[DFT (r2SCAN)] molybdenum diboride (MoB₂) [P6₃/mmc] (remark: metallic, and in good metals electrons carry most of the heat): bulk over shear modulus = 1.32, longitudinal sound speed = 9.37 km/s, transverse sound speed = 5.75 km/s, mean sound speed = 6.35 km/s, Debye temperature = 904 K, minimum lattice thermal conductivity = 2.7 W/(m K); vs observed: MoB2 (phase not stated): Debye temperature 534 K (calorimetric, low temperature, acoustic modes only convention, low-temperature heat capacity)
[DFT (r2SCAN)] magnesium orthosilicate (Mg₂SiO₄) [I4̄2d]: nearest neighbours (Si–O) = 1.64 Å, nearest neighbours (Mg–O) = 1.97 Å
[r2SCAN+rVV10] a-Zn₀.₅₈Si₀.₂₉Al₀.₁₃O₁.₃₅ (remark: a learned potential made the glass): density = 4.097 g/cm³, Young's modulus = 86.008 GPa, mean coordination of the cations = 4.209, mean bond length = 1.863 Å, formation energy = -2.308 eV/atom
[r2SCAN+SOC] BaSr₃Ti₄O₁₂ [P4/mmm], holes: Seebeck coefficient at 300 K (doping 1e+18 per cm³) = 716 μV/K, Seebeck coefficient at 300 K (doping 1e+19 per cm³) = 518 μV/K, Seebeck coefficient at 300 K (doping 1e+20 per cm³) = 323 μV/K, Seebeck coefficient at 300 K (doping 1e+21 per cm³) = 145 μV/K
[DFT (r2SCAN)] La₄Ga₂Ge₅ [P2/m]: unscreened plasma energy of free electrons = 2.94 eV, least unscreened plasma energy over polarisations = 2.34 eV, lowest plasmon = 13.53 eV, plasmonic quality −ε1/ε2 at 633 nm = 0.01, sunlight absorbed by an opaque piece = 46 %, daylight through a 10 nm film = 27 %
[Boltzmann equation in r2SCAN+U] NaMnSi2O6 [C2/c]: share of the lattice thermal conductivity that is tunnelling between modes at 300 K by the Boltzmann equation in r2SCAN+U = 7.21 %, mean width of the phonons, as a share of their frequency, at 300 K by the Boltzmann equation in r2SCAN+U = 1.51 %
[DFT (r2SCAN)] MnNi₂Zn [Fm3̄m], Co atom occupying a Ni lattice site (Co(Ni)), 1-in-16 replacement: density of states within about 0.4 eV of the Fermi level = 0.320 states/eV per atom, spin polarisation near the Fermi level = 6.11 %, net spin moment of the cell = 39.46 μB, largest spin moment on one atom = 3.696 μB
[r2SCAN+rVV10] BiSb₃S₄TeSe [Cm]: mean electron effective mass = 0.40 m_e
[DFT (r2SCAN)] LiRhAl₂ [Fm3̄m]: calculated band gap = 0.00 eV
[r2SCAN+SOC] CoZn3 [I4/mmm]: orbital moments (spins along c, Co) = 0.075 μB, orbital moments (spins along [110], Co) = 0.072 μB
[DFT (r2SCAN)] Cr₈Mn [I4/mmm], face: (0 0 1): mean surface energy of the equilibrium shape = 2.35 J/m², flatness of the equilibrium shape = 1, elongation of the equilibrium shape = 1, formation energy of a 5 nm particle = 0.262 eV per atom, share of the equilibrium shape on {001} = 10 %
[DFT (r2SCAN)] Ge₇Si [Cm], shear strain of +2.25% between the [100] and [010] directions (remark: without LO-TO splitting): highest zone-center phonon frequency = 393 cm-1
[r2SCAN+rVV10] Ba₃SnP₄ [Pnma]: field gradient Vzz (Sn) = 10.6 ×10²¹ V/m², field gradient's asymmetry (Sn) = 0.79
[r2SCAN+SOC] BaAg2(CO3)2 [P-3]: r2SCAN gap with the coupling = 2.78 eV
[r2SCAN+D3(BJ)] Sc2SbAsS6 [Pm]: formation energy = -1.26 eV/atom
[DFT (r2SCAN)] SrHfP₂ [R3̄m]: resistivity times mean free path, ρλ (along c) = 108.3 10⁻¹⁶ Ω m²